DFT results

r2SCAN run on Sc₂FeGa₃ (space group P6₃/mmc, hexagonal) finished: field gradient Vzz (Ga) = -7.69 ×10²¹ V/m², field gradient's asymmetry (Ga) = 0.34, quadrupole coupling size (Ga) = 31.8 MHz, highest NQR line (Ga) = 16.2 MHz
r²SCAN+rVV10 run on CuPdTe4 (space group P2/m) finished: resistivity times mean free path along worst axis = 30.2 ×10⁻¹⁶ Ω m²
HSE06 run on Mn₃Si₂Al (space group Cmmm, orthorhombic), at the lattice parameters of Mn₃Ga₂Al (remark: doubtful) finished: lowest optical phonon at the zone centre (negative if imaginary) = 107.1 cm⁻¹
r2SCAN run on Rb₃AuGe₄ (space group Pmmn, orthorhombic) finished: formation energy = -0.32 eV per atom
r²SCAN shifted to the HSE06 gap run on Na₃V₅O₁₄ (space group P31m, trigonal) finished: refractive index at long wavelengths = 2.04, electronic permittivity = 4.15, refractive index at 589 nm = 2.13, birefringence at long wavelengths = 0.053, birefringence at 589 nm = 0.105, Abbe number = 14
PBEsol run on CuZn₃Te₄ (space group P4̄3m, cubic) finished: bulk modulus = 53 GPa
r2SCAN run on Ba₃TeO₆ (space group R3̄, rhombohedral) finished: elastic constant (C11) = 145 GPa, elastic constant (C12) = 83.2 GPa, elastic constant (C13) = 69.6 GPa, elastic constant (C33) = 139 GPa, elastic constant (C44) = 28.2 GPa, elastic constant (C14) = -22.6 GPa
PBEsol run on B1 YN, (001) plane strained biaxially by +0.5% finished: energy relative to the unstrained cell = 0.860 meV/atom, mean in-plane stress, positive in tension = 1.899 GPa
GW (G₀W₀@HSE06) run on InGeS₃ (space group C2/m, monoclinic), at p = 1 GPa finished: calculated band gap = 2.03 eV
r2SCAN run on ScTi₄Co₃Pd₁₂ (011̄2) surface (space group R3m, rhombohedral) finished: surface energy = 1.83 J/m²
r2SCAN run on AgMg₂InS₄ (space group Cm, monoclinic) finished: rms displacement at 298 K (Ag, a) = 0.180 Å, rms displacement at 298 K (Ag, b) = 0.204 Å, rms displacement at 298 K (Ag, c) = 0.200 Å, rms displacement at 298 K (Mg, a) = 0.132 Å, rms displacement at 298 K (Mg, b) = 0.119 Å, rms displacement at 298 K (Mg, c) = 0.125 Å
r2SCAN run on monoclinic KLuW₂O₈ finished: electron Frohlich coupling = 5.14, electron polaron binding = 346 meV, mean longitudinal polar phonon = 63 meV